LaInSb2 in P21/m, No. 11, spin-orbit: if heavy / Ziman's formula (on r²SCAN's electron-phonon coupling, with PBEsol's spin-orbit correction) / rise of the phonon-limited resistivity with temperature at 300 K in r2SCAN, with any correction for spin-orbit coupling 0.341 % per K
Ti2Re in P-3m1, No. 164 / Ziman's formula (on r²SCAN's electron-phonon coupling, with PBEsol's spin-orbit correction) / rise of the phonon-limited resistivity with temperature at 300 K in r2SCAN, with any correction for spin-orbit coupling 0.380 % per K